DFT results

tetragonal Zr₂PbSrO₆ (P4/mmm) by vdW-DF-cx → volume of the conventional unit cell (Z = 1) 142.9 Å³
monoclinic Pd₂Mn₄Nb₇ (C2/m) by r2SCAN → unit-cell volume 422.5 Å³, number of atoms in the cell 26
orthorhombic NiLa (Cmcm) by r2SCAN → conventional cell volume 180.1 Å³, number of atoms in the cell 8
orthorhombic Nb₂MgO₅ (Cmcm) by SevenNet-l3i5 (machine-learned potential) → unit cell volume (Z = 4) 406.2 Å³